Calculated properties

1. Ge₂MnRh₄(011̄5) slab (space group R3̄m): r²SCAN specific surface energy 1.74 J m⁻²
2. As₁₆Cd₃In₈RuSn₄(110) slab (space group I4̄m2): r²SCAN+rVV10 specific surface energy 0.89 J m⁻²